Simulation summary

crystal  symmetry  system  method  result
Ag3TaSSe3  R3m  +1% biaxial strain in the (11-20) plane  DFT-PBEsol  mean electron mass 0.44 m_e
Sm3Fe5O12 garnet  -  -  r2SCAN+U  elastic constant (C11) 270 GPa; elastic constant (C12) 111 GPa; elastic constant (C44) 73.1 GPa
La6Ir2PtAu3  No. 12  -  DFT-r2SCAN  resistivity times mean free path along worst axis 23.8 ×10⁻¹⁶ Ω m²
Co4Ag3  No. 139  -  v2-sregTM  net moment 0.98 μB/atom